Calculated properties

* NaMo$_{2}$O$_{4}$ (sodium molybdenum oxide) (C2/m): DFT-r2SCAN formation energy -2.0 eV/atom
* CoO (cobalt oxide) (P4$_{2}$/mmc): r²SCAN+U formation energy -1.2 eV/atom [measured: CoO (Fm-3m): formation enthalpy = -239.49 kJ/mol (298 K)]
* La$_{4}$N$_{3}$ (lanthanum nitride) (Pm-3m): DFT-PBEsol formation energy -1.2 eV/atom
* (S$_{2}$Cl$_{3}$)$_{2}$(SO$_{4}$) (C2): r²SCAN+D4 formation energy -0.5 eV/atom
* SrBe$_{3}$P$_{3}$ (strontium beryllium phosphide) (Pm-3n): DFT-r2SCAN formation energy -0.6 eV/atom
* intermetallic BaTl$_{2}$Bi$_{2}$ (P6$_{3}$/mmc): r²SCAN+rVV10 formation energy -0.4 eV/atom
* FeSi$_{2}$ (iron silicide) (P6/mmm): DFT-PBE (remark: doubtful) formation energy 0.3 eV/atom [measured: FeSi2 (β, Cmce): formation enthalpy = -81.2 kJ/mol]
* intermetallic MgIn$_{5}$ (P-3m1): DFT-r2SCAN formation energy 0.0 eV/atom
* SrIn2P2 (P63/mmc): DFT-r2SCAN formation energy -0.8 eV/atom
* Tl$_{3}$VSe$_{4}$ (thallium vanadium selenide) (I-43m): DFT (LDA) (remark: doubtful: it includes the strain energy of another functional's geometry) formation energy -0.4 eV/atom
* Hf$_{3}$Mo$_{2}$Ga$_{3}$H (hafnium molybdenum gallium hydride) (P6$_{3}$/mcm): DFT-r2SCAN formation energy -0.5 eV/atom
* CsGd(SO$_{4}$)$_{2}$ (R32): DFT-r2SCAN formation energy -2.2 eV/atom
* NiSeS (Pmn21): DFT-r2SCAN formation energy -0.4 eV/atom
* ScGe$_{2}$SbS$_{5}$ (P3m1): vdW-DF formation energy -0.9 eV/atom
* Li8SnO6 (Cm): DFT-HSE06 formation energy -1.8 eV/atom
* Y$_{2}$CuSi$_{3}$ (yttrium copper silicide) (Imm2): DFT-r2SCAN formation energy -0.8 eV/atom
* ZrClF (R-3m): HSE06+D3 formation energy -2.4 eV/atom
* Sr$_{2}$CrWO$_{6}$ (strontium chromium tungsten oxide) (P2$_{1}$/c): r²SCAN+U formation energy -2.8 eV/atom
* Sc2Mg2Ru (I4/mmm): DFT-r2SCAN formation energy -0.3 eV/atom
* CaLuCuS$_{3}$ (calcium lutetium copper sulfide) (P2$_{1}$/m): HSEsol formation energy -1.8 eV/atom
* ordered Sn$_{0.25}$Ge$_{0.5}$Si$_{0.25}$O$_{2}$ (C2): DFT-r2SCAN formation energy -2.0 eV/atom
* SbF$_{3}$ (C222$_{1}$): r²SCAN+rVV10 formation energy -2.5 eV/atom [measured: SbF3 (orthorhombic, Ama2): formation enthalpy = -915.5 kJ/mol (298 K)]
* Ag$_{2}$MgC$_{2}$O$_{6}$ (R-3): DFT (LDA) formation energy -1.5 eV/atom
* Ba$_{4}$Fe$_{3}$TiO$_{12}$ (barium iron titanium oxide) (P3m1): DFT-r2SCAN formation energy -2.5 eV/atom